Within r²SCAN+rVV10, the W (110)–LaScO$_{3}$ (001) (orthorhombic perovskite structure) interface (remark: this method failed a lab check: a work of adhesion's change between two substrates) is found to have a work of separation of 2.01 J/m², a work of adhesion (at most twice the metal's surface energy) of 2.01 J/m² and a contact angle of 119 degrees.

a tetragonal InGaSb$_{2}$ (100) [zincblende (110)]/TiO$_{2}$ (110) [P4$_{2}$/mnm] stack was studied in r²SCAN+rVV10, where its work of separation equals 0.72 J/m², its shortest distance across equals 2.26 Å and its interface dipole equals -0.43 eV.